* VSeCl in P2<sub>1</sub>/m: PBEsol+DMFT (remark: doubtful: the result may owe much to the strain of another method's geometry) electronic specific heat coefficient 15.705 mJ/(mol K²)
* ordered Mg<sub>0.75</sub>Hg<sub>0.25</sub>Te in P-43m: r²SCAN+rVV10 vibrational entropy S<sub>vib</sub> at T = 50 K 18.0 J/(mol K), vibrational entropy S<sub>vib</sub> at T = 100 K 37.4 J/(mol K), vibrational entropy S<sub>vib</sub> at T = 200 K 65.4 J/(mol K), vibrational entropy S<sub>vib</sub> at T = 298 K 83.8 J/(mol K), vibrational entropy S<sub>vib</sub> at T = 600 K 117.6 J/(mol K), vibrational entropy S<sub>vib</sub> at T = 1000 K 143.0 J/(mol K)
* CaAu3Si2 in C2/m: DFT-r2SCAN ΔE<sub>hull</sub> 52 meV atom⁻¹, cohesive energy per atom 4.03 eV atom⁻¹, total density of states (TDOS) at E<sub>F</sub> 0.34 per eV per atom, Sommerfeld parameter γ from the bare DOS at E<sub>F</sub> 4.86 mJ/(mol K²), density 9.84 g/cm^3, formation energy per atom including spin-orbit coupling -0.436 eV atom⁻¹
* Ca3Pt2Ga2 in Pbcm: DFT-r2SCAN ΔE<sub>hull</sub> 0.0 meV atom⁻¹, cohesive energy per atom 4.26 eV atom⁻¹, total density of states (TDOS) at E<sub>F</sub> 0.37 per eV per atom, Sommerfeld parameter γ from the bare DOS at E<sub>F</sub> 6.02 mJ/(mol K²), density 6.90 g/cm^3, formation energy per atom including spin-orbit coupling -0.917 eV atom⁻¹
* a-Co<sub>84</sub>Ta<sub>10</sub>W<sub>6</sub>: DFT-r2SCAN (remark: a learned potential made the glass; some cells are partly ordered) lattice vibrational entropy at room temperature 3.81 k_B per atom, phonon zero-point energy 34.1 meV atom⁻¹
* ScMg2Pd in Cmcm: DFT-r2SCAN ΔE<sub>hull</sub> 16 meV atom⁻¹, cohesive energy per atom 3.34 eV atom⁻¹, total density of states (TDOS) at E<sub>F</sub> 0.56 per eV per atom, Sommerfeld parameter γ from the bare DOS at E<sub>F</sub> 5.28 mJ/(mol K²), density 4.12 g/cm^3
* Y<sub>2</sub>Rh<sub>2</sub>Cu in Immm: PBEsol+DMFT electronic specific heat coefficient 6.790 mJ/(mol K²)
* KEuZnTe<sub>3</sub> in Cmcm: r²SCAN+rVV10 ΔE<sub>hull</sub> 44 meV atom⁻¹, cohesive energy per atom 3.24 eV atom⁻¹, total density of states (TDOS) at E<sub>F</sub> 0.54 per eV per atom, Sommerfeld parameter γ from the bare DOS at E<sub>F</sub> 7.68 mJ/(mol K²), density 5.28 g/cm^3, formation energy per atom including spin-orbit coupling -1.158 eV atom⁻¹
* CaPdBi(100) in Pnma, 3.7 Å thick: PBEsol+DMFT electronic specific heat coefficient 3.534 mJ/(mol K²)
* melt-quenched amorphous C<sub>48</sub>N<sub>13</sub>Si<sub>39</sub> (2.506 g/cc): r²SCAN+rVV10 (remark: a learned potential made the glass) lattice vibrational entropy at room temperature 1.29 k_B per atom, phonon zero-point energy 108 meV atom⁻¹
* CuNi<sub>6</sub>S<sub>8</sub> in R-3: DFT-r2SCAN ΔE<sub>hull</sub> 108 meV atom⁻¹, cohesive energy per atom 4.05 eV atom⁻¹, total density of states (TDOS) at E<sub>F</sub> 0.31 per eV per atom, Sommerfeld parameter γ from the bare DOS at E<sub>F</sub> 10.9 mJ/(mol K²), density 4.71 g/cm^3
* B20 manganese silicide (MnSi): PBEsol+DMFT at 600 K with a fixed double counting magnetic-ion share of the DMFT DOS at the gap edge where that share is smaller (0 if gapless or if a wide band sets the gap) 0.00 %, electronic heat capacity coefficient by DMFT 13.26 mJ/(mol K²); vs expt.: Sommerfeld coefficient = 36 mJ/(mol K²) (B20, helical magnetic state)
* Sr<sub>2</sub>CaRuO<sub>6</sub> in P2<sub>1</sub>/c: DFT-r2SCAN ΔE<sub>hull</sub> 0.0 meV atom⁻¹, cohesive energy per atom 5.31 eV atom⁻¹, total density of states (TDOS) at E<sub>F</sub> 0.47 per eV per atom, Sommerfeld parameter γ from the bare DOS at E<sub>F</sub> 11.1 mJ/(mol K²), density 5.03 g/cm^3
* RbSnSe2S in P-1: r²SCAN+rVV10 molar heat capacity at constant volume at 50 K 57.5 J/(mol K), molar heat capacity at constant volume at 100 K 90.0 J/(mol K), molar heat capacity at constant volume at 200 K 112.5 J/(mol K), molar heat capacity at constant volume at 298 K 118.5 J/(mol K), molar heat capacity at constant volume at 600 K 123.0 J/(mol K), molar heat capacity at constant volume at 1000 K 124.0 J/(mol K)
* HIO3 in P212121: r²SCAN+rVV10 molar heat capacity at constant volume at 50 K 17.5 J/(mol K), molar heat capacity at constant volume at 100 K 39.0 J/(mol K), molar heat capacity at constant volume at 200 K 66.5 J/(mol K), molar heat capacity at constant volume at 298 K 82.5 J/(mol K), molar heat capacity at constant volume at 600 K 104.0 J/(mol K), molar heat capacity at constant volume at 1000 K 113.0 J/(mol K)
* Mg<sub>2</sub>FeIr<sub>5</sub>Si<sub>2</sub> in P4/mbm: DFT-r2SCAN ΔE<sub>hull</sub> 64 meV atom⁻¹, cohesive energy per atom 5.81 eV atom⁻¹, total density of states (TDOS) at E<sub>F</sub> 0.25 per eV per atom, Sommerfeld parameter γ from the bare DOS at E<sub>F</sub> 5.8 mJ/(mol K²), density 12.71 g/cm^3, formation energy per atom including spin-orbit coupling -0.479 eV atom⁻¹